Calculated properties

Formula  Space group  System  Theory  Remark  Result
TlIn3F10  Pmma  neutral F vacancy, site 4i at 0.04 0 0.32, F-rich  r²SCAN  -  unrelaxed defect formation energy 5.50 eV
ordered In₀.₈Ga₀.₂  P4/nbm, No. 125  neutral gallium-site vacancy, Ga-rich regime  r²SCAN  -  unrelaxed defect formation energy 0.57 eV
InSiS₃  P3̄1m, No. 162  neutral indium-site vacancy, In-rich regime  r2SCAN+rVV10  -  unrelaxed defect formation energy 5.47 eV
Al₄CO₄  Cmc2₁, No. 36  neutral oxygen-site vacancy, Wyckoff position 4a at (0, 0.44, 0.7), O-rich limit  r²SCAN  -  unrelaxed defect formation energy 7.06 eV; change in total magnetic moment 0.0 Bohr magnetons
YOF  P2₁/c, No. 14  neutral yttrium-site vacancy, Y-rich regime  r²SCAN  -  unrelaxed defect formation energy 16.40 eV; change in total magnetic moment 1 Bohr magnetons
Ag4(SO4)Te  P213  neutral Ag vacancy, site 12b at 0.03 0.1 0.29, Ag-rich  r²SCAN  -  unrelaxed defect formation energy 1.31 eV; change in total magnetic moment 0.9 Bohr magnetons
1T'-MoTe₂  -  neutral molybdenum-site vacancy, 2e site (0.18, 0.25, 0.49), under Mo-rich conditions  r2SCAN+rVV10  -  unrelaxed defect formation energy 3.06 eV; change in total magnetic moment 0.0 Bohr magnetons
Ge₅As₂Te₈  P3̄m1, No. 164  neutral tellurium-site vacancy, Wyckoff 2d, x = 1/3, y = 2/3, z = 0.32, tellurium-rich growth  r2SCAN+rVV10  Another defect let the crystal relax to a form that is 7 meV per atom lower, so the crystal is unstable at 0 K, and these numbers are for the undistorted form  unrelaxed defect formation energy 2.41 eV; change in total magnetic moment 0.0 Bohr magnetons
Ca2NbN3  C2/c  neutral N vacancy, site 8f at 0.14 0.44 0.06, N-rich  r²SCAN  -  unrelaxed defect formation energy 4.05 eV
Na2CuGaF7  C2/c  neutral Ga vacancy, site 4e at 0 0.75 0.25, Ga-rich  r²SCAN  ends as Na on Ga's site beside a vacancy of Na  unrelaxed defect formation energy 13.06 eV
Sr2Bi2Ti2OF2  I4/mmm  neutral O vacancy, O-rich  r²SCAN  -  unrelaxed defect formation energy 6.23 eV; change in total magnetic moment 0.1 Bohr magnetons
W₅Ge₃  I4/mcm, No. 140  neutral tungsten-site vacancy, Wyckoff position 4b (0, 0.5, 0.25), in the W-rich limit  r²SCAN  -  unrelaxed defect formation energy 0.71 eV; change in total magnetic moment 0.0 Bohr magnetons
bixbyite In2O3  Ia-3  neutral O vacancy, O-rich  r²SCAN  -  unrelaxed defect formation energy 4.20 eV; change in total magnetic moment 0.0 Bohr magnetons
ZrCrSi₂  Pbam, No. 55  neutral silicon-site vacancy, 4h site at (0.04, 0.62, 0.5), Si-rich conditions  r²SCAN  -  unrelaxed defect formation energy 2.33 eV; change in total magnetic moment 1.2 Bohr magnetons
cubic BaSnO₃  -  neutral oxygen-site vacancy, O-rich regime  r²SCAN  -  unrelaxed defect formation energy 4.45 eV; change in total magnetic moment 0.0 Bohr magnetons
SrGd₂O₄  Pnma, No. 62  neutral oxygen-site vacancy, O-rich growth conditions, 4c site at fractional coordinates (0.13, 0.25, 0.52)  r²SCAN  -  unrelaxed defect formation energy 7.00 eV; change in total magnetic moment 0.0 Bohr magnetons
U₂Co₃Si  P6₃/mmc, No. 194  neutral uranium-site vacancy, U-rich regime  r²SCAN  -  unrelaxed defect formation energy 3.20 eV; change in total magnetic moment 5.3 Bohr magnetons
Ca2AuZn4Si3  P-4m2  neutral Zn vacancy, site 2g at 0 0.5 0.86, Zn-rich  r²SCAN  -  unrelaxed defect formation energy 1.25 eV
Ru2Ge3  P-4c2  neutral Ru vacancy, site 2a at 0 0 0.25, Ru-rich  r²SCAN  -  unrelaxed defect formation energy 3.22 eV; change in total magnetic moment 0.0 Bohr magnetons
CuZn₂AlSe₄  I4̄2m, No. 121  neutral selenium-site vacancy, Se-rich regime  r²SCAN  -  unrelaxed defect formation energy 4.58 eV; change in total magnetic moment 0.0 Bohr magnetons
EuAuIn  Pnma, No. 62  neutral indium-site vacancy, In-rich regime  r²SCAN  -  unrelaxed defect formation energy 1.76 eV; change in total magnetic moment 0.2 Bohr magnetons
Dy2CuB8O16  P21/c  neutral Cu vacancy, Cu-rich  r²SCAN  -  unrelaxed defect formation energy 4.86 eV; change in total magnetic moment excluding 4f moments 1 Bohr magnetons
BaTi₄O₉  Pmmn, No. 59  neutral titanium-site vacancy, 4e site (0.25, 0.54, 0.69), under Ti-rich conditions  r²SCAN  -  unrelaxed defect formation energy 16.88 eV; change in total magnetic moment 2 Bohr magnetons
TiV₃N₄  Pm3̄m, No. 221  neutral nitrogen-site vacancy, Wyckoff position 1b (0.5, 0.5, 0.5), in the N-rich limit  r²SCAN  -  unrelaxed defect formation energy 2.05 eV; change in total magnetic moment 0.0 Bohr magnetons
La₃RhIn₅  P6̄2m, No. 189  neutral rhodium-site vacancy, Rh-rich regime  r²SCAN  -  unrelaxed defect formation energy 2.00 eV; change in total magnetic moment 0.0 Bohr magnetons
Tb₂BiO₂  I4/mmm, No. 139  neutral oxygen-site vacancy, O-rich regime  r²SCAN  -  unrelaxed defect formation energy 6.82 eV
Heusler Rh₂MnGe  Fm3̄m, No. 225  neutral manganese-site vacancy, Mn-rich regime  r²SCAN  -  unrelaxed defect formation energy 0.96 eV; change in total magnetic moment -6.8 Bohr magnetons
Zr₃Al₂O  P4₁32, No. 213  neutral zirconium-site vacancy, Zr-rich regime  r²SCAN  -  unrelaxed defect formation energy 2.76 eV; change in total magnetic moment 0.0 Bohr magnetons
Mn₃B₄  Immm, No. 71  neutral boron-site vacancy, B-rich chemical potentials, position 4i, (x, y, z) = (0, 0, 0.43)  r²SCAN  -  unrelaxed defect formation energy 1.39 eV; change in total magnetic moment -0.4 Bohr magnetons
Ba₂Cu₂P₂Te₂O₁₃  C2/c, No. 15  neutral oxygen-site vacancy, at (0.14, 0.19, 0.93), Wyckoff 8f, μ_O at the O-rich limit  r²SCAN  -  unrelaxed defect formation energy 3.09 eV; change in total magnetic moment 0.0 Bohr magnetons
YRu4Sn6  I-42m  neutral Y vacancy, Y-rich  r²SCAN  -  unrelaxed defect formation energy 4.54 eV; change in total magnetic moment 0.0 Bohr magnetons
ordered TiGe₀.₁₂₅Si₀.₈₇₅  P1̄, No. 2  neutral titanium-site vacancy, Ti-rich chemical potentials, position 2i, (x, y, z) = (0.09, 0.41, 0.13)  r²SCAN  -  unrelaxed defect formation energy 3.30 eV; change in total magnetic moment 0.0 Bohr magnetons